Calculated properties

According to r2SCAN shifted to the HSE06 gap, Sr₃Al₄O₉ in P1̄ has a lowest photon energy with direct absorption coefficient α_dir ≥ 1 μm⁻¹ of 5.99 eV, a calculated excess of the optical onset over the energy gap of 0.44 eV, a lowest photon energy with direct absorption coefficient α_dir ≥ 10 μm⁻¹ of 6.93 eV, a direct absorption coefficient at 589 nm of 0.00 per μm and a photovoltaic efficiency limit of a 0.5 μm film from direct optical transitions of 0.0 %. At the r2SCAN shifted to the HSE06 gap level, KSb(PO₄)₂ in R3̄ shows a lowest photon energy with direct absorption coefficient α_dir ≥ 1 μm⁻¹ of 5.56 eV, a calculated excess of the optical onset over the energy gap of 0.34 eV, a lowest photon energy with direct absorption coefficient α_dir ≥ 10 μm⁻¹ of 5.88 eV, a direct absorption coefficient at 589 nm of 0.00 per μm and a photovoltaic efficiency limit of a 0.5 μm film from direct optical transitions of 0.0 %. At the r2SCAN shifted to the HSE06 gap level, Sr2Sb2O5 in Pnma shows a lowest photon energy with direct absorption coefficient α_dir ≥ 1 μm⁻¹ of 3.50 eV, a calculated excess of the optical onset over the energy gap of 0.41 eV, a lowest photon energy with direct absorption coefficient α_dir ≥ 10 μm⁻¹ of 3.55 eV, a direct absorption coefficient at 589 nm of 0.00 per μm and a photovoltaic efficiency limit of a 0.5 μm film from direct optical transitions of 1.2 %. According to r2SCAN+U+rVV10 shifted to the HSE06 gap, C₄H₁₂Co₂N₂O₈P₂ in P1̄ has a lowest photon energy with direct absorption coefficient α_dir ≥ 1 μm⁻¹ of 5.25 eV, a calculated excess of the optical onset over the energy gap of 0.11 eV, a lowest photon energy with direct absorption coefficient α_dir ≥ 10 μm⁻¹ of 6.45 eV, a direct absorption coefficient at 589 nm of 0.00 per μm and a photovoltaic efficiency limit of a 0.5 μm film from direct optical transitions of 0.0 %. At the r2SCAN shifted to the HSE06 gap level, CsTh₂(PO₄)₃ in C2/c shows a lowest photon energy with direct absorption coefficient α_dir ≥ 1 μm⁻¹ of 7.05 eV, a calculated excess of the optical onset over the energy gap of 0.15 eV, a lowest photon energy with direct absorption coefficient α_dir ≥ 10 μm⁻¹ of 7.32 eV, a direct absorption coefficient at 589 nm of 0.00 per μm and a photovoltaic efficiency limit of a 0.5 μm film from direct optical transitions of 0.0 %. At the r2SCAN+rVV10 shifted to the HSE06 gap level, Ge₂BrF₄ in C2 shows a lowest photon energy with direct absorption coefficient α_dir ≥ 1 μm⁻¹ of 4.84 eV, a calculated excess of the optical onset over the energy gap of 0.37 eV, a lowest photon energy with direct absorption coefficient α_dir ≥ 10 μm⁻¹ of 5.45 eV, a direct absorption coefficient at 589 nm of 0.00 per μm and a photovoltaic efficiency limit of a 0.5 μm film from direct optical transitions of 0.0 %. According to r2SCAN shifted to the HSE06 gap, Ti₃Sn₂O₁₀ in Cmm2 has a lowest photon energy with direct absorption coefficient α_dir ≥ 1 μm⁻¹ of 4.09 eV, a calculated excess of the optical onset over the energy gap of 0.69 eV, a lowest photon energy with direct absorption coefficient α_dir ≥ 10 μm⁻¹ of 4.55 eV, a direct absorption coefficient at 589 nm of 0.00 per μm and a photovoltaic efficiency limit of a 0.5 μm film from direct optical transitions of 0.1 %. At the r2SCAN+rVV10 shifted to the HSE06 gap level, C₁₃H₁₃ClFNO₆ in P2₁ shows a lowest photon energy with direct absorption coefficient α_dir ≥ 1 μm⁻¹ of 3.95 eV, a calculated excess of the optical onset over the energy gap of 0.01 eV, a lowest photon energy with direct absorption coefficient α_dir ≥ 10 μm⁻¹ of 5.62 eV, a direct absorption coefficient at 589 nm of 0.00 per μm and a photovoltaic efficiency limit of a 0.5 μm film from direct optical transitions of 0.0 %. At the r2SCAN shifted to the HSE06 gap level, NaCaZnScSi₄O₁₂ in C2 shows a lowest photon energy with direct absorption coefficient α_dir ≥ 1 μm⁻¹ of 6.91 eV, a calculated excess of the optical onset over the energy gap of 0.29 eV, a lowest photon energy with direct absorption coefficient α_dir ≥ 10 μm⁻¹ of 7.37 eV, a direct absorption coefficient at 589 nm of 0.00 per μm and a photovoltaic efficiency limit of a 0.5 μm film from direct optical transitions of 0.0 %. According to r2SCAN+rVV10 shifted to the HSE06 gap, C16H13NO7Zn in P-1 has a lowest photon energy with direct absorption coefficient α_dir ≥ 1 μm⁻¹ of 3.66 eV, a calculated excess of the optical onset over the energy gap of 0.07 eV, a lowest photon energy with direct absorption coefficient α_dir ≥ 10 μm⁻¹ of 3.93 eV, a direct absorption coefficient at 589 nm of 0.00 per μm and a photovoltaic efficiency limit of a 0.5 μm film from direct optical transitions of 0.6 %. According to r2SCAN+rVV10 shifted to the HSE06 gap, C₁₉H₁₅NO₅ in P1̄ has a lowest photon energy with direct absorption coefficient α_dir ≥ 1 μm⁻¹ of 4.04 eV, a calculated excess of the optical onset over the energy gap of 0.00 eV, a lowest photon energy with direct absorption coefficient α_dir ≥ 10 μm⁻¹ of 4.04 eV, a direct absorption coefficient at 589 nm of 0.00 per μm and a photovoltaic efficiency limit of a 0.5 μm film from direct optical transitions of 0.0 %. According to r2SCAN+rVV10 shifted to the HSE06 gap, C14H10N4O4 in P-1 has a lowest photon energy with direct absorption coefficient α_dir ≥ 1 μm⁻¹ of 4.37 eV, a calculated excess of the optical onset over the energy gap of 0.24 eV, a lowest photon energy with direct absorption coefficient α_dir ≥ 10 μm⁻¹ of 5.26 eV, a direct absorption coefficient at 589 nm of 0.00 per μm and a photovoltaic efficiency limit of a 0.5 μm film from direct optical transitions of 0.0 %. At the r2SCAN+rVV10 shifted to the HSE06 gap level, CuCdCl₄ in C2/c shows a lowest photon energy with direct absorption coefficient α_dir ≥ 1 μm⁻¹ of 3.01 eV, a calculated excess of the optical onset over the energy gap of 0.03 eV, a lowest photon energy with direct absorption coefficient α_dir ≥ 10 μm⁻¹ of 3.95 eV, a direct absorption coefficient at 589 nm of 0.00 per μm and a photovoltaic efficiency limit of a 0.5 μm film from direct optical transitions of 4.0 %. At the r2SCAN+rVV10 shifted to the HSE06 gap level, C16H18NO3P in P-1 shows a lowest photon energy with direct absorption coefficient α_dir ≥ 1 μm⁻¹ of 5.13 eV, a calculated excess of the optical onset over the energy gap of 0.01 eV, a lowest photon energy with direct absorption coefficient α_dir ≥ 10 μm⁻¹ of 5.30 eV, a direct absorption coefficient at 589 nm of 0.00 per μm and a photovoltaic efficiency limit of a 0.5 μm film from direct optical transitions of 0.0 %. According to r2SCAN+rVV10 shifted to the HSE06 gap, C₁₄H₁₀BrMnN₂O₃S in P1̄ has a lowest photon energy with direct absorption coefficient α_dir ≥ 1 μm⁻¹ of 3.16 eV, a calculated excess of the optical onset over the energy gap of 0.02 eV, a lowest photon energy with direct absorption coefficient α_dir ≥ 10 μm⁻¹ of 3.35 eV, a direct absorption coefficient at 589 nm of 0.00 per μm and a photovoltaic efficiency limit of a 0.5 μm film from direct optical transitions of 3.0 %. According to r2SCAN+U shifted to the HSE06 gap, Ca₂CrTa₂O₈ in P1̄ has a lowest photon energy with direct absorption coefficient α_dir ≥ 1 μm⁻¹ of 3.55 eV, a calculated excess of the optical onset over the energy gap of 0.03 eV, a lowest photon energy with direct absorption coefficient α_dir ≥ 10 μm⁻¹ of 4.35 eV, a direct absorption coefficient at 589 nm of 0.00 per μm and a photovoltaic efficiency limit of a 0.5 μm film from direct optical transitions of 0.6 %.